At the PBEsol level, Si7C (space group No. 215) shows a volume of the unit cell of 137.9 Å³, a number of atoms in the cell of 8 and a volume per atom of 17.24 Å³.

According to PET-OMat-S (machine-learned potential), BaLi2SnSe4 (space group No. 112) has a cell volume V of 457.9 Å³, a number of atoms in the cell of 16 and a volume per atom of 28.62 Å³.

At the LDA level, YScAl2N4 (space group No. 10) shows a cell volume V of 82.57 Å³ and a number of atoms in the cell of 8.

According to r²SCAN, Li2BeSiTe4 (space group No. 82) has a cell volume of 441.0 Å³ and a number of atoms in the cell of 16.